Computed values

compound & symmetry & theory & result \\
\hline
Au2AgGa & Pmc21 & r2SCAN & cell volume (8 atoms) 142.2 Å³ \\
cubic perovskite barium metastannate & - & r2SCAN & cell volume (Z = 1) 70.73 Å³ \\
CoNiSi$_4$ & No. 227 & PBE & conventional cell volume (Z = 16) 1248 Å³ \\
AuBaNiSn$_2$ & No. 129 & r2SCAN & unit-cell volume 238.7 Å³; number of atoms in the cell 10 \\
BCdF$_7$Mg & No. 147 & r²SCAN+rVV10 & cell volume (20 atoms) 253.2 Å³ \\
Hf4ZrN5 & Immm & PET-MAD-S 1.6 (machine-learned potential) & conventional cell volume (20 atoms) 234.7 Å³ \\
Lu3SnC & Pm-3m & LAK & volume of the conventional unit cell (Z = 1) 109.3 Å³; volume per atom 21.87 Å³ \\
BaPtZn & No. 187 & BLYP & unit-cell volume 84.62 Å³; number of atoms in the cell 3 \\
C10H10N2O & P-1 & r²SCAN+rVV10 & volume of the unit cell 393.8 Å³; number of atoms in the cell 46 \\
C$_2$TiW & No. 123 & PBEsol & unit-cell volume 39.96 Å³; number of atoms in the cell 4 \\
Mo$_2$Zr Laves phase & - & PBE & unit-cell volume 439.9 Å³; number of atoms in the cell 24 \\
Be$_{15}$PbS$_8$Te$_8$ & No. 5 & r²SCANh & volume of the conventional unit cell 1219 Å³; number of atoms in the cell 64; volume per atom 19.05 Å³ \\
In$_3$O$_4$ & No. 14 & r2SCAN & unit-cell volume (Z = 8) 813.7 Å³; volume per atom 14.53 Å³ \\
C$_2$CrMoNbV & No. 99 & HSEsol & volume of the conventional unit cell (6 atoms) 66.43 Å³; volume per atom 11.07 Å³ \\
Al$_2$As$_3$In$_4$N$_3$ & No. 38 & r²SCAN+D3(BJ) & conventional cell volume (24 atoms) 465.8 Å³ \\
HScSn & No. 63 & r2SCAN & volume of the conventional unit cell 195.5 Å³; number of atoms in the cell 12 \\